Q: What does DFT-r2SCAN give for Mn2Fe4Ga2C [P4/mmm]?
A: The cell volume V (9 atoms) is 108.7 Å³ and the volume per atom is 12.08 Å³.

Q: What does DFT-PBEsol give for tetragonal Ga1 Hf2 [I4/mcm, no. 140]?
A: The unit cell volume is 228.7 Å³ and the number of formula units Z is 4.

Task: estimate the DFT-PBEsol result for tetragonal zinc diphosphide.
Answer: conventional cell volume (24 atoms) 463.9 Å³

Q: What does DFT-r2SCAN give for L21 Ru2VSi?
A: The conventional cell volume (Z = 4) is 205.0 Å³.

Task: estimate the DFT-PBE result for monoclinic F6 K2 Mg1 Mn1 [C2/m, no. 12].
Answer: cell volume V 288.7 Å³ and number of atoms in the cell 20

Task: estimate the DFT-r2SCAN result for tetragonal Al1 Mg1 [I41/a, no. 88].
Answer: cell volume (Z = 16) 642.2 Å³

Q: What does DFT-r2SCAN give for orthorhombic Ag2 Au1 Ba3 Mg6 Pt3 [Fmm2, no. 42]?
A: The conventional cell volume (60 atoms) is 1460 Å³.

Task: estimate the MACE-MPA-0 (machine-learned potential) result for rhombohedral Ba3 O1 S4 Si1 [R3m, no. 160].
Answer: cell volume V (hexagonal axes) 768.1 Å³, number of formula units Z 3 and volume per atom 28.45 Å³

Task: estimate the PET-OMat-S (machine-learned potential) result for tetragonal Cl4 Cs2 I2 Te1 [I4/mmm, no. 139].
Answer: unit cell volume 729.4 Å³ and number of atoms in the cell 18

Task: estimate the DFT-PBEsol result for tetragonal Ca1 O6 Sr1 W2 [P4/mmm, no. 123].
Answer: unit-cell volume (10 atoms) 123.3 Å³

Q: What does DFT-PBEsol give for RuCo6Zn [P4/mmm]?
A: The cell volume is 86.87 Å³ and the number of formula units Z is 1.

Task: estimate the DFT-r2SCAN result for NaMnSi2O6 [C2/c].
Answer: volume of the conventional unit cell (40 atoms) 424.4 Å³ and volume per atom 10.61 Å³

Q: What does DFT-r2SCAN give for orthorhombic Hf1 Na1 O4 Sc1 [Pmc21, no. 26]?
A: The unit cell volume is 337.7 Å³ and the number of atoms in the cell is 28.

Q: What does DFT-PBE give for hexagonal La5 Sb3 [P63/mcm, no. 193]?
A: The unit-cell volume is 528.3 Å³ and the number of atoms in the cell is 16.

Q: What does PET-OMat-S+D3(BJ) (machine-learned potential) give for hexagonal In2 S1 Se1 [P63mc, no. 186]?
A: The unit cell volume is 223.3 Å³ and the number of formula units Z is 2.

Q: What does DFT-r2SCAN give for orthorhombic Pt2 Sc1 Sn1 [Cmcm, no. 63]?
A: The conventional cell volume is 297.4 Å³, the number of formula units Z is 4 and the volume per atom is 18.59 Å³.

Task: estimate the DFT-PBEsol result for triclinic ordered Pd5Se0.5S3.5 [P1, no. 1].
Answer: cell volume V 297.7 Å³ and number of atoms in the cell 18

Task: estimate the DFT-r2SCAN result for YRuPdSi2 [I-4m2].
Answer: unit cell volume 165.3 Å³, number of formula units Z 2 and volume per atom 16.53 Å³

Q: What does DFT-r2SCAN give for monoclinic Lu2 O13 U4 [C2/m, no. 12]?
A: The volume of the unit cell is 454.1 Å³ and the number of formula units Z is 2.

Q: What does r2SCAN+rVV10 give for cubic Cl6 Cs2 Ga1 Tl1 [Fm-3m, no. 225]?
A: The cell volume (Z = 4) is 1226 Å³ and the volume per atom is 30.64 Å³.

Q: What does DFT-PBEsol give for orthorhombic Mg1 O6 Zn5 [C222, no. 21]?
A: The unit-cell volume (24 atoms) is 282.7 Å³ and the volume per atom is 11.78 Å³.

Q: What does DFT-PBEsol give for triclinic Ag3 Cu1 Ge2 Se2 Te4 [P1, no. 1]?
A: The unit-cell volume is 328.2 Å³ and the number of atoms in the cell is 12.

Task: estimate the DFT-PBEsol result for SnSi9 [I-4].
Answer: volume of the unit cell 424.3 Å³ and number of formula units Z 2

Q: What does SevenNet-l3i5 (machine-learned potential) give for Sn2Ge2Hf3SiO16 [Pmm2]?
A: The unit cell volume is 273.2 Å³ and the number of atoms in the cell is 24.